Computed values

Calculations on CaIn2As2 (P6_3/mmc) with DFT-LDA yield a unit-cell volume of 254.3 Å³ and a number of atoms in the cell of 10.
Calculations on ZrAuGe2 (P4/mmm) with DFT-LDA yield a unit-cell volume of 68.64 Å³ and a number of atoms in the cell of 4.
With MACE-MPA-0 (machine-learned potential), we obtain for Pb2ZrTiO6 (P4mm) a unit-cell volume (10 atoms) of 146.8 Å³.
With r2SCAN meta-GGA, we obtain for SrCoN (P4_2/mmc) a unit-cell volume of 101.3 Å³ and a number of atoms in the cell of 6.
With r2SCAN meta-GGA, we obtain for SrDy2Al2O7 (I4/mmm) a unit-cell volume (Z = 2) of 265.0 Å³.
Calculations on WSiC2 (P6_3mc) with PET-OMat-S (machine-learned potential) yield a unit-cell volume of 93.94 Å³ and a number of atoms in the cell of 8.
With r2SCAN+U, we obtain for Zn3Mn5O8 (P63mc) a unit-cell volume (64 atoms) of 816.6 Å³.
Calculations on YO(OH) (Pmn2_1) with r2SCAN+rVV10 yield a unit-cell volume of 91.60 Å³ and a number of atoms in the cell of 8.
With r2SCAN meta-GGA, we obtain for Ba3Fe2PbO9 (P-3m1) (remark: not the ground state) a unit-cell volume (Z = 1) of 199.5 Å³.
Calculations on TlAg2InS4 (I-4) with r2SCAN+rVV10 yield a unit-cell volume of 396.0 Å³ and a number of atoms in the cell of 16.
Calculations on TiGe4O10 (P-1) with r2SCAN meta-GGA yield a unit-cell volume of 286.2 Å³ and a number of formula units Z of 2.
Calculations on Cd2SnGeO6 (R3) with AM05 yield a unit-cell volume (hexagonal axes) of 349.9 Å³ and a number of atoms in the cell of 30.
With GGA-PBEsol, we obtain for Ti4NiP (P4/mcc) a unit-cell volume (Z = 2) of 171.7 Å³.
Calculations on SnGe3Se3Te (Pm) with DFT-LDA yield a unit-cell volume (8 atoms) of 188.9 Å³.
Calculations on Sr4CaO5 (I4/m) with vdW-DF3-opt2 yield a unit-cell volume (20 atoms) of 328.3 Å³ and a volume per atom of 16.42 Å³.
Calculations on Ba2ErV3O11 (P2_1/c) with r2SCAN+U yield a unit-cell volume (68 atoms) of 1017 Å³.
Calculations on Cd2SSe (P3m1) with Stillinger-Weber (force field) yield a unit-cell volume of 104.9 Å³, a number of formula units Z of 1 and a volume per atom of 26.23 Å³.
Calculations on NaS (Pm-3m) with WC yield a unit-cell volume (2 atoms) of 38.39 Å³ and a volume per atom of 19.19 Å³.
With GGA-PBEsol, we obtain for KNaBa2Br6 (R3) a unit-cell volume (hexagonal axes) of 1149 Å³, a number of formula units Z of 3 and a volume per atom of 38.30 Å³.
With HSE06 hybrid DFT, we obtain for Ti4CuAgAl6 (C2/m) a unit-cell volume (Z = 2) of 374.6 Å³.
Calculations on CuGaSe2 (P4/mmm) with GGA-PBEsol yield a unit-cell volume of 71.62 Å³ and a number of atoms in the cell of 4.
With r2SCANh, we obtain for MgSnN2 (Pna2_1) a unit-cell volume (16 atoms) of 220.8 Å³.
Calculations on MgLi2In (Fm-3m) with GGA-PBEsol yield a unit-cell volume (16 atoms) of 291.3 Å³.
Calculations on Na5ZnSiP (P-6m2) with LAK yield a unit-cell volume (8 atoms) of 171.2 Å³ and a volume per atom of 21.40 Å³.